Simulation summary

According to r2SCAN, Ni3RuSi4 (Pm, monoclinic) has a cell volume V of 98.48 Å³ and a number of formula units Z of 1. At the r²SCAN+rVV10 level, ordered CdTe0.75Se0.25 (Pmm2, orthorhombic) shows a cell volume V (8 atoms) of 263.6 Å³.